Simulation summary

Task: estimate the DFT-r2SCAN result for PbCdOCl2 [P21/c] (at 300 K).
Answer: frequency below which heat is carried in 100 nm grains (50%) 31 cm-1 and frequency below which heat is carried in 100 nm grains (90%) 346 cm-1

Q: What does DFT-r2SCAN give for cubic Ca$_8$N$_4$S [F$\bar{4}$3m, no. 216] (at 600 K)?
A: The frequency below which heat is carried in 100 nm grains (50%) is 58 cm-1 and the frequency below which heat is carried in 100 nm grains (90%) is 179 cm-1.